DFT results

AlGeTe3 in P-31m; DFT-r2SCAN; unit cell volume: 313.3 Å³; number of atoms in the cell: 10
RbNa2P in Pmmn; r²SCAN+rVV10; unit cell volume: 234.7 Å³; number of formula units Z: 2
BaVSe4 in P1; DFT-r2SCAN; unit cell volume (Z = 3): 469.6 Å³
rock-salt strontium polonide; rev-vdW-DF2; unit cell volume: 321.6 Å³; number of atoms in the cell: 8
Ba3Sn2O5(OH)4 in C2/m; DFT-r2SCAN; unit cell volume: 434.2 Å³; number of formula units Z: 2; volume per atom: 12.06 Å³
VW3NiSi7 in Pmm2; PET-OMat-S (machine-learned potential); unit cell volume: 185.4 Å³; number of atoms in the cell: 12
beryllium telluride (BeTe) in P63mc; r²SCAN+rVV10; unit cell volume: 179.1 Å³; number of atoms in the cell: 8; volume per atom: 22.39 Å³
Ni2Au in I4/mmm; PET-OMat-S (machine-learned potential); unit cell volume (Z = 2): 78.99 Å³
Li2HgGeS3Se in Cc; SevenNet-0 (machine-learned potential); unit cell volume (32 atoms): 743.1 Å³; volume per atom: 23.22 Å³
InGaS2 in R3m; SevenNet-l3i5+D3(BJ) (machine-learned potential); unit cell volume (hexagonal axes, 12 atoms): 288.0 Å³
HfSnS4 in P2/m; PET-OMat-S+D3(BJ) (machine-learned potential); unit cell volume (Z = 1): 133.2 Å³
Sn2SSe2Te in P3m1; r²SCAN+rVV10; unit cell volume: 161.8 Å³; number of formula units Z: 1
RbNaCoO(PO4) in P21/m; DFT-r2SCAN; unit cell volume (Z = 2): 288.7 Å³
HfNb2Te6 in C2/m; rev-vdW-DF2; unit cell volume: 490.8 Å³; number of formula units Z: 2; volume per atom: 27.27 Å³
ThP2S6 in P42/m; r²SCAN+rVV10; unit cell volume: 470.9 Å³; number of formula units Z: 2
TiRuCoGa in F-43m; HSEsol; unit cell volume: 201.1 Å³; number of formula units Z: 4
Hg3ScHf5N5 in P3m1; DFT-r2SCAN; unit cell volume: 207.2 Å³; number of formula units Z: 1
ordered Mg0.25Hg0.75S0.5Te0.5 in Cm; DFT-r2SCAN; unit cell volume: 480.7 Å³; number of atoms in the cell: 16
Cs2La2ZnCdSe6 in Amm2; DFT-r2SCAN; unit cell volume (24 atoms): 815.4 Å³
ordered YFe2Si1.5Ge0.5 in Amm2; GAM; unit cell volume (20 atoms): 289.3 Å³; volume per atom: 14.46 Å³
zinc-blende gallium antimonide; CHGNet 0.3.0 (machine-learned potential); unit cell volume (8 atoms): 240.0 Å³
CdIn2Ge2 in I41/amd; WC (remark: doubtful: it relaxed to a cell whose proportions differ from the given one's by over 8%); unit cell volume (Z = 4): 483.2 Å³; volume per atom: 24.16 Å³
In2BiS in R-3m; PET-OMat-S (machine-learned potential); unit cell volume (hexagonal axes): 329.3 Å³; number of atoms in the cell: 12
Ba2PdGa5 in Cmcm; DFT-r2SCAN; unit cell volume: 761.0 Å³; number of atoms in the cell: 32; volume per atom: 23.78 Å³